- In3AlSb4 in P-43m, Al vacancy: r2SCAN+rVV10 with HSE06 band edges emission width at 300 K (electron capture at charge -2) 0.17 eV
- C2/m Pt3Si(110) on Cmcm MgTi2O5(110): r2SCAN+rVV10 shortest distance across 1.71 Å, interface dipole 1.12 eV
- cubic Ca8N4Se in F-43m: r2SCAN meta-GGA nearest neighbours (Ca–N) 2.46 Å, nearest neighbours (Ca–Se) 2.70 Å
- monoclinic In2SbGaAlAs5 in Cm, +3% uniaxial strain parallel to [001]: r2SCAN meta-GGA lattice constant a 20.94 Å, lattice constant b 4.131 Å, lattice constant c 6.358 Å, density 5.061 g/cm³, mean distance to the nearest neighbour 2.524 Å, shortest distance from Al to its first shell of neighbours 2.442 Å
- monoclinic Ga3AlAs4 in Cm: HSE06@PBE calculated band gap 1.4 eV; vs measured: Ga0.75Al0.25As (alloy, F-43m): band gap = 1.81 eV (film, 300 K, direct, reflectivity)
- orthorhombic ZrGeTe4 in Cmc2_1: PBE0 calculated least direct gap 1.62 eV
- orthorhombic HgZnS2 in Pmc2_1: r2SCAN meta-GGA electron Frohlich coupling 0.578, electron polaron binding 16 meV, electron polaron mass 0.13 m_e, hole Frohlich coupling 1.27, hole polaron binding 35 meV, mean longitudinal polar phonon 27 meV
- orthorhombic ScRhIn2 in Cmcm: r2SCAN meta-GGA absorption of a small sphere in water (400 to 700 nm) 13 μm²/μm³, absorption of a small sphere in water (700 to 1350 nm) 5.7 μm²/μm³
- MgZn5S6 in C222, -1% uniaxial strain along [001]: GGA-PBEsol onset of strong absorption (10 per μm) 3.701 eV, reflectance at 589 nm 20.92 %, refractive index at 589 nm 2.686, extinction coefficient at 589 nm 0.003, refractive index at 193 nm 2.264, extinction coefficient at 193 nm 2.169
- rhombohedral GeP3 in R-3m: r2SCAN meta-GGA bulk modulus 53 GPa
- AlNb5 in Cmmm, at 7.5 GPa: r2SCAN meta-GGA volume 17 Å³ per atom
- orthorhombic CsAuS in Cmcm: GGA-PBEsol volume 33 Å³ per atom